Simulation summary

## Sc2AuZn2 in Cm
r2SCAN meta-GGA results
⟨q_Bader⟩(Sc): 1.56 e
⟨q_Bader⟩(Au): -1.91 e
⟨q_Bader⟩(Zn): -0.61 e